crystal	symmetry	method	result
AgMg$_3$Sc	C2/m	DFT-r2SCAN	unscreened plasma energy of free electrons 3.64 eV; least unscreened plasma energy over polarisations 3.32 eV; lowest plasmon 10.94 eV; plasmonic quality −ε1/ε2 at 633 nm 0.43; sunlight absorbed by an opaque piece 33 %; daylight through a 10 nm film 26 %
Ru$_4$BaSb$_{12}$	Im$\bar{3}$	DFT-r2SCAN	unscreened plasma energy of free electrons 1.68 eV; lowest plasmon 15.05 eV; sunlight absorbed by an opaque piece 54 %; daylight through a 10 nm film 17 %; mean interband ε2 from 800 to 2500 nm 11